Simulation summary

Task: estimate the r2SCAN+U result for ZnVO(PO4) (space group C2/c).
Answer: field gradient Vzz (Zn) -12.7 ×10²¹ V/m², field gradient's asymmetry (Zn) 0.24, quadrupole coupling size (Zn) 37.4 MHz, highest NQR line (Zn) 11.1 MHz, field gradient Vzz (V) 9.02 ×10²¹ V/m² and field gradient's asymmetry (V) 0.41